Simulation summary

CHf$_{4}$NZn$_{2}$ (P-3m1) was studied in r²SCAN, where its energy above hull equals 116 meV/atom, its cohesive energy equals 5.92 eV/atom, its states at Fermi level equals 0.44 per eV per atom, its unenhanced Sommerfeld coefficient equals 8.32 mJ/(mol K²), its density equals 11.36 g/cm³ and its formation energy with spin-orbit coupling equals -0.822 eV/atom.